## Ra2EuUO6 (#14)
DFT-r2SCAN results
magnetic moment at the Eu site: 6.21 Bohr magnetons
magnetic moment at the U site: 0.58 Bohr magnetons

## EuHf(SO4)3 (R3c)
DFT-r2SCAN results
magnetic moment at the Eu site: 6.73 Bohr magnetons

## CoAmO3 (#12)
r²SCAN+U results
magnetic moment at the Am site: 5.47 Bohr magnetons

## SrMnAl4 (#51)
DFT-r2SCAN results
magnetic moment at the Mn site: 2.63 Bohr magnetons

## Sr2FeNpO6 (#14)
r²SCAN+U results
magnetic moment at the Fe site: 3.38 Bohr magnetons
magnetic moment at the Np site: 1.14 Bohr magnetons

## CaZn2MnF8 (#82)
r²SCAN+U results
magnetic moment at the Mn site: 4.39 Bohr magnetons

## Ga2AmCl8 (#13)
r²SCAN+rVV10 results
magnetic moment at the Am site: 6.60 Bohr magnetons

## CaNiPu2N4 (#63)
DFT-r2SCAN results
magnetic moment at the Ni site: -0.97 Bohr magnetons
magnetic moment at the Pu site: 3.42 Bohr magnetons

## CuVP2S6 (#1)
r²SCAN+rVV10 results
magnetic moment at the V site: 1.72 Bohr magnetons

## BaPtTaO6 (#149)
DFT-r2SCAN results
magnetic moment at the Pt site: 0.32 Bohr magnetons

## Tl2InPuCl8 (P2/m)
r²SCAN+rVV10 results
magnetic moment at the Pu site: 4.70 Bohr magnetons

## La3Ga5NbO14 (#5)
DFT-r2SCAN results
magnetic moment at the Nb site: 0.43 Bohr magnetons

## Ag2MnAlSe4 (#82)
r²SCAN+rVV10 results
magnetic moment at the Mn site: 4.04 Bohr magnetons
magnetic moment at the Se site: -0.06 Bohr magnetons

## Ra2Cu3O4Cl2 (#139)
DFT-r2SCAN results
magnetic moment at the O site: 0.07 Bohr magnetons

## Ba6CuIn2N (C2/m)
DFT-r2SCAN results
magnetic moment at the In site: 0.27 Bohr magnetons

## Sc4Co3Pt (#166)
DFT-r2SCAN results
magnetic moment at the Pt site: 0.12 Bohr magnetons

## FrPu2F8 (#12)
r²SCAN+U results
magnetic moment at the Pu site: 4.02 Bohr magnetons

## NaTlOsF6 (#149)
DFT-r2SCAN results
magnetic moment at the Os site: 1.00 Bohr magnetons

## Y3SnCN (#164)
DFT-r2SCAN results
magnetic moment at the C site: 0.18 Bohr magnetons

## SrMg30CoO32 (#123)
r²SCAN+U results
magnetic moment at the Co site: 2.53 Bohr magnetons

## Eu2PdH4 (#62)
DFT-r2SCAN results
magnetic moment at the Pd site: -0.06 Bohr magnetons

## U2ZrSe6 (C2/m)
r²SCAN+rVV10 results
magnetic moment at the U site: 1.97 Bohr magnetons
magnetic moment at the Zr site: 0.04 Bohr magnetons

## Tl3CrPu2Se6 (#12)
r²SCAN+rVV10 results
magnetic moment at the Cr site: 3.06 Bohr magnetons
magnetic moment at the Pu site: 4.80 Bohr magnetons

## Zr2CoZn16 (R3m)
DFT-r2SCAN results
magnetic moment at the Co site: 1.67 Bohr magnetons